Simulation summary

KBaCd2Tl2 (P63/mmc) | r2SCAN | total magnetic moment per formula unit 0.44 μB